Task: estimate the r2SCAN+rVV10 result for K₂ZnSbH (P2₁/m, #11).
Answer: formation energy -0.44 eV atom⁻¹

Task: estimate the r2SCAN+rVV10 result for La₃As₂Te (P3̄m1, #164).
Answer: reflectance at 450 nm 32 %, reflectance at 550 nm 30 %, reflectance at 633 nm 29 % and reflectance at 650 nm 28 %

Q: What does r2SCAN with HSE06 band edges give for a nitrogen dopant on an oxygen site in Li₂Pt(IO₃)₆ (P3, #143) (site 3d at 0.53 0.39 0.32)?
A: The number of unpaired electrons (q = +3) is 0.00, the number of unpaired electrons (q = +2) is 1, the number of unpaired electrons (q = +1) is 0.00, the number of unpaired electrons (q = 0) is 1 and the number of unpaired electrons (q = -1) is 0.00.

Q: What does r2SCAN give for trimagnesium dinitride (P3̄m1, #164) (remark: without LO-TO splitting)?
A: The highest-frequency Γ mode without LO–TO splitting is 553 cm^-1.

Q: What does r2SCAN give for a (001)-oriented surface of lanthanum zinc pentaborate (P2₁/c, #14) (top layer BO (out of BO₂), then O (out of BO₂) and B)?
A: The energy of occupied surface states above the valence band maximum is 0.42 eV, the energy separation of unfilled surface states below the conduction-band bottom is 0.28 eV and the isotropic part of the surface stress tensor (positive for tension) is 1.1 N/m.

Task: estimate the MACE-MPA-0 (machine-learned potential) result for IrCu₂Al₄ (Cmmm, #65).
Answer: V/N 14.6 Å3/atom

Task: estimate the r2SCAN result for a (001)-oriented surface of HfTa₅Mo₆ (Immm, #71) (20.4 Å film).
Answer: E_vac − E_F 4.72 eV

Task: estimate the SOGGA11 result for niobium(IV) oxide (Pa3̄, #205).
Answer: formation energy -1.97 eV atom⁻¹
In the lab, NbO2 (I41/a) shows a formation enthalpy of -796.2 kJ/mol (298 K).

Q: What does r2SCAN give for MgZr₂Ag (P4mm, #99)?
A: The magnetic moment per atom is 0.00 μ_B/atom.

Task: estimate the DD-RSH-CAM result for interstitial Si in BaSi7P10 (P1) (remark: further charges may be stable).
Answer: (2+/+) double donor level above the valence band 1.27 eV, (2+/+) double donor level below the conduction band 0.11 eV, (+/0) donor level above the valence band 1.35 eV and (+/0) donor level below the conduction band 0.03 eV

Q: What does r2SCAN+rVV10 give for melt-quenched amorphous Si₀.₇Ca₀.₂₄B₀.₀₆O₀.₄₁₃N₀.₈₇₈ (remark: a learned potential made the glass)?
A: The v_L is 7.76 km s⁻¹ and the shear wave velocity is 4.46 km s⁻¹.

Task: estimate the r2SCAN+rVV10 result for beta-selenious anhydride.
Answer: magnetic moment per atom 0.00 μ_B/atom